Computed values

Compound & Space group & System & Theory & Result \\
\hline
Sr2Ta2O7 & Cmcm & at 10 GPa & DFT (PBEsol) & lowest zone-center optical phonon frequency (negative if imaginary) -89.42 cm^-1; relative permittivity ε$_r$ (electronic contribution, averaged over directions) 4.604; isotropically averaged refractive index n(λ → ∞) 2.146 \\
MnP-type PdSi & Pnma, orthorhombic & -1.2% biaxial strain parallel to (100) & DFT (PBEsol) & lowest zone-center optical phonon frequency (negative if imaginary) 95.98 cm^-1 \\
SnGe$_5$Se$_5$Te & P3m1, trigonal & - & r2SCAN meta-GGA & lowest zone-center optical phonon frequency (negative if imaginary) 28.87 cm^-1 \\
Mg$_3$Pt$_2$Au & P4/mmm, tetragonal & - & DFT (PBEsol) & lowest zone-center optical phonon frequency (negative if imaginary) 61.79 cm^-1 \\